Computed values

C24H46Cl2P2Pd in P-1 by r2SCAN+rVV10 => cell volume V 622.5 Å³, number of atoms in the cell 75, volume per atom 8.300 Å³
barium neodymium manganese oxide (BaNd₂Mn₂O₇) in I4/mmm, no. 139 by DFT-r2SCAN => volume of the conventional unit cell 311.5 Å³, number of formula units Z 2, volume per atom 12.98 Å³